compound  space group  system  method  result
La3Fe2Ru4  P-1  -  r²SCAN  energy above the ground-state hull 75 meV/atom; E_coh per atom 5.23 eV/atom; DOS(EF) 0.86 per eV per atom; Sommerfeld constant without mass enhancement 18.36 mJ/(mol K²); density ρ 9.25 g/cc
Sr2Pd3O8  C2/m  -  r²SCAN  constant-volume heat capacity at 50 K 36 J/(mol K); constant-volume heat capacity at 100 K 98 J/(mol K); constant-volume heat capacity at 200 K 192 J/(mol K); constant-volume heat capacity at 298 K 247 J/(mol K); constant-volume heat capacity at 600 K 302 J/(mol K); constant-volume heat capacity at 1000 K 316 J/(mol K)
Pd3 Si1 Zr2  R3̄m, rhombohedral  -  PBEsol+DMFT  electronic heat capacity coefficient 24.474 mJ/(mol K²)
BaCa4  Immm  -  r²SCAN  energy above the ground-state hull 23 meV/atom; DOS(EF) 0.75 per eV per atom; Sommerfeld constant without mass enhancement 8.80 mJ/(mol K²); density ρ 2.05 g/cc
Ba2 Ce1 Cu2 Te5  C2/m, monoclinic  -  r²SCAN+rVV10  energy above the ground-state hull 11 meV/atom; E_coh per atom 4.27 eV/atom; DOS(EF) 0.72 per eV per atom; Sommerfeld constant without mass enhancement 17.1 mJ/(mol K²); density ρ 6.26 g/cc; E_form (SOC) -1.314 eV/atom
Co2 Y2 Zr1  Immm, orthorhombic  -  PBEsol+DMFT  electronic heat capacity coefficient 11.905 mJ/(mol K²)
crednerite CuMnO₂  -  -  r²SCAN+U  constant-volume heat capacity at 50 K 15.6 J/(mol K); constant-volume heat capacity at 100 K 34.8 J/(mol K); constant-volume heat capacity at 200 K 62.4 J/(mol K); constant-volume heat capacity at 298 K 77.6 J/(mol K); constant-volume heat capacity at 600 K 92.8 J/(mol K); constant-volume heat capacity at 1000 K 97.2 J/(mol K)
C1 O2 Ti6  Pnnm, orthorhombic  (001) slab, 4.4 Å thick  PBEsol+DMFT  electronic heat capacity coefficient 19.980 mJ/(mol K²)
Zr4InC2  R-3m  -  r²SCAN  energy above the ground-state hull 37 meV/atom; E_coh per atom 6.53 eV/atom; DOS(EF) 0.31 per eV per atom; Sommerfeld constant without mass enhancement 5.18 mJ/(mol K²); density ρ 6.66 g/cc
Cr1 Cu1 Ga2 Ir2 Ti2  P4̄m2, tetragonal  +0.5% [100] uniaxial strain  PBEsol+DMFT  electronic heat capacity coefficient 43.184 mJ/(mol K²)
dihafnium sulfide (Hf2S)  P3̄m1, trigonal  -  r²SCAN  lowest q = 0 optical phonon frequency ν_opt (minus sign if imaginary) 105.9 cm^-1; orientation-averaged linear thermal expansion coefficient αL(300 K) 6.834 ppm/°C; α⊥c(300 K) 4.550 ppm/°C; CTE ∥ c at room temperature 11.40 ppm/°C; Grüneisen coefficient at a temperature of 300 K 1.451; constant-pressure heat capacity (Cp) at room temperature 70.35 J/(mol K)
Pt3 Sc1 Ti2  P2/m, monoclinic  -  r²SCAN  energy above the ground-state hull 61 meV/atom; E_coh per atom 6.13 eV/atom; DOS(EF) 0.58 per eV per atom; Sommerfeld constant without mass enhancement 8.22 mJ/(mol K²); density ρ 12.45 g/cc; E_form (SOC) -1.043 eV/atom